1. Sr3Cu2Fe2As4 (P-3m1): PBEsol density of states N(E) averaged over approximately E_F ± 0.4 eV 0.533 states/eV per atom, degree of spin polarisation around E_F -38.57 %, largest local magnetic moment (spin contribution) 2.148 μ_B
2. Ba5YC6 (C2/m), -1.5% uniaxial strain along [010]: optB88-vdW density of states N(E) averaged over approximately E_F ± 0.4 eV 1.130 states/eV per atom
3. Sn3Rh4Nb4Sb (P-43m), +1% biaxial strain in the (111) plane: TM density of states N(E) averaged over approximately E_F ± 0.4 eV 0.887 states/eV per atom
4. Pt2CuAl (P4/mmm), Ag substituting for Al, 1 in 8: PBEsol density of states N(E) averaged over approximately E_F ± 0.4 eV 0.273 states/eV per atom
5. Nb5TaAs2P4 (Cm): HSE12s density of states N(E) averaged over approximately E_F ± 0.4 eV 0.160 states/eV per atom
6. In3Co2 (P-3m1), zinc atom occupying a cobalt lattice site (Zn_{Co}), 1 in 12: HSE06 (remark: doubtful: the cells may differ in a second way, such as a distortion that only some of them made, so their differences needn't come from the stated change) density of states N(E) averaged over approximately E_F ± 0.4 eV 0.260 states/eV per atom, degree of spin polarisation around E_F -29.70 %, net magnetic moment of the simulation cell (spin only) 13.67 μ_B, largest local magnetic moment (spin contribution) 1.759 μ_B
7. Al4PtCoRu2 (Cmmm), neutral aluminum on the ruthenium site (Al_{Ru}), 32-atom cell: BEEF-vdW density of states N(E) averaged over approximately E_F ± 0.4 eV 0.331 states/eV per atom, degree of spin polarisation around E_F 3.40 %, net magnetic moment of the simulation cell (spin only) 1.97 μ_B, largest local magnetic moment (spin contribution) 0.661 μ_B
8. Pt2Hf2Sc (P4/mbm): revTPSS density of states N(E) averaged over approximately E_F ± 0.4 eV 0.942 states/eV per atom